DFT results

compound  symmetry  functional  maximum absolute local magnetic moment on Fe (atomic-sphere integration) [μB]  maximum absolute local magnetic moment on Cr (atomic-sphere integration) [μB]  maximum absolute local magnetic moment on O (atomic-sphere integration) [μB]
Li₄FeCrO₆  P1  HSE  3.29  1.62  0.14